Simulation summary

Compound; Space group; Method; Remark; Result
MnFe₂Al; I4/mmm, #139; DFT (LDA); -; net moment 0.00 μB per formula unit
VNbO₄; Imm2, #44; DFT-PBE; another spin order may be lower; magnetic moment 2.00 μB per formula unit
Co₃Rh₂Pd₄; Cmcm, #63; DFT-r2SCAN; -; total spin moment 10.14 μB/formula unit
Sr₂FeAuS₄; Cmc2₁, #36; DFT-r2SCAN; -; total magnetic moment per formula unit 0.00 μB
LaHgGa; P63mc; DFT-r2SCAN; -; magnetic moment 0.00 μB/formula unit
actinium sesquisulfide (Ac₂S₃); R-3c, #167; DFT-r2SCAN; -; total magnetic moment per formula unit 0.00 μB
Li₅Mn₂Fe₅O₁₂; C2, #5; PBE+U; another spin order may be lower; total spin moment 1.01 μB/formula unit
infinite-layer CaCoO₂; P4/mmm, #123; r²SCAN+rVV10; another spin order may be lower; net moment per formula unit 2.21 μB